Crystal, Functional, Remark, Result
PbSb2S4 bilayer, r²SCAN+rVV10, -, normal stiffness per unit area 37.2 GPa/nm; tangential interface stiffness (Kt) 14.5 GPa/nm; vertical distance between the layers' facing surface atoms 2.802 Å
Cd(OH)2 bilayer, r²SCAN+rVV10, this method failed a lab check: normal stiffness, normal stiffness per unit area 134.9 GPa/nm